First-principles data

* Ca₄Cu₂Zn₃ intermetallic (C2/m): r2SCAN (ρλ)_max (worst transport axis) 27.2 ×10⁻¹⁶ Ω m²
* lanthanum nickel silicide (La₂Ni₅Si₃) (Ibam): r2SCAN (ρλ)_max (worst transport axis) 28.8 ×10⁻¹⁶ Ω m²
* Nb₅Mo₄Cu intermetallic (P4/mmm): r2SCAN (ρλ)_max (worst transport axis) 18.3 ×10⁻¹⁶ Ω m²
* ScUTe3 (Cmcm): r²SCAN+rVV10 (ρλ)_max (worst transport axis) 378 ×10⁻¹⁶ Ω m², spin polarization of the current 18 %